bunsenite (nickel(II) oxide), bands: r2scan | constrained RPA (on r2SCAN's bands without spin) | cRPA Hubbard U for the frontier d bands 6.5 eV | intra-atomic exchange parameter J_cRPA for the frontier d states 0.65 eV | U/W for the frontier d manifold in the constrained random-phase approximation 1.47 | ratio (cost of electron transfer between two ions)/(orbital broadening by hopping) 3.14